First-principles data

Within rev-vdW-DF2, InGaS3 in Cmc21 is found to have a volume of the conventional unit cell of 450.6 Å³ and a number of atoms in the cell of 20.

Within HSEsol+SOC, Al4BAs3Sb2 in Cm is found to have a volume of the conventional unit cell (20 atoms) of 453.1 Å³.

Within MACE-MPA-0+D3(BJ) (machine-learned potential), ordered Al0.5Ga1.5O3 in Pm is found to have a volume of the conventional unit cell (10 atoms) of 101.4 Å³ and a volume per atom of 10.14 Å³.

Within GGA-PBE, Zr3WMo2N6 in P3m1 is found to have a volume of the conventional unit cell of 135.3 Å³ and a number of atoms in the cell of 12.

SrMg3Ga in P4/nmm was studied in GGA-PBEsol, where its volume of the conventional unit cell equals 251.4 Å³ and its number of atoms in the cell equals 10.

Ge2BO3Br in P321 was studied in TPSS, where its volume of the conventional unit cell (7 atoms) equals 119.8 Å³.

Mg2Al2O5 in Amm2 was studied in r²SCAN, where its volume of the conventional unit cell (144 atoms) equals 1351 Å³.

Within GGA-PBEsol, Ti2GaC MAX phase in P63/mmc is found to have a volume of the conventional unit cell (8 atoms) of 106.8 Å³.

Within r2SCAN+rVV10, NaSr3GaSbAsTe2 in P21/c is found to have a volume of the conventional unit cell (Z = 4) of 1140 Å³.

Within r²SCAN, Sc5GaAl4 in P4/mmm is found to have a volume of the conventional unit cell of 190.5 Å³ and a number of formula units Z of 1.

Within r²SCAN, BiOF in R-3m is found to have a volume of the conventional unit cell (hexagonal axes, Z = 6) of 278.6 Å³.

Zr4C in Pm-3m was studied in PET-OMat-S (machine-learned potential), where its volume of the conventional unit cell equals 98.42 Å³, its number of formula units Z equals 1 and its volume per atom equals 19.68 Å³.

Within r2SCAN+rVV10, MgZrZn2 in P4/mmm is found to have a volume of the conventional unit cell of 70.56 Å³ and a number of atoms in the cell of 4.

Within DFT-LDA, Sr3Se2Te in P-3m1 is found to have a volume of the conventional unit cell (6 atoms) of 184.3 Å³.

Within HSE, K6GeO4(SO4) in P21 is found to have a volume of the conventional unit cell (Z = 2) of 570.2 Å³.

K6Nb5V5O28 in Cm was studied in r²SCAN, where its volume of the conventional unit cell equals 1301 Å³ and its number of atoms in the cell equals 88.

Within GGA-PBEsol, Fe3Co5 in Amm2 is found to have a volume of the conventional unit cell of 171.3 Å³ and a number of formula units Z of 2.

Within r²SCAN, U2PS in R-3m is found to have a volume of the conventional unit cell (hexagonal axes, 12 atoms) of 270.0 Å³.

YV2Ge2 in I4/mmm was studied in SevenNet-0 (machine-learned potential), where its volume of the conventional unit cell (Z = 2) equals 176.0 Å³.

AuCuIn2Sn4 in P2/m was studied in GGA-PBEsol, where its volume of the conventional unit cell (8 atoms) equals 194.2 Å³.

Within Stillinger-Weber (force field), Cd8Zn2SeS7Te2 in C2 is found to have a volume of the conventional unit cell of 1027 Å³ and a number of formula units Z of 2.

ZnTe (zinc telluride) was studied in r²SCAN, where its volume of the conventional unit cell equals 226.0 Å³ and its number of atoms in the cell equals 8.

GeFe2O4 in Fd-3m was studied in MACE-MPA-0 (machine-learned potential), where its volume of the conventional unit cell (56 atoms) equals 630.6 Å³.

Pb2Mn3O8 in C2/m was studied in r2SCAN+U+rVV10, where its volume of the conventional unit cell (Z = 2) equals 337.7 Å³.